Calculated properties

- ZrTi2Cu (space group P4/mmm): r2SCAN meta-GGA electronic DOS at the Fermi energy 0.85 per eV per atom
- YRh2In5 (space group Immm): r2SCAN meta-GGA electronic DOS at the Fermi energy 0.37 per eV per atom
- W3B (space group Cmcm): r2SCAN meta-GGA electronic DOS at the Fermi energy 0.49 per eV per atom
- NiPd4Pt (space group C2/m): r2SCAN meta-GGA electronic DOS at the Fermi energy 1.01 per eV per atom